DFT results

LDA gives Ge2SSe (Pmn21, #31) a cell volume of 161.0 Å³ and a number of formula units Z of 2.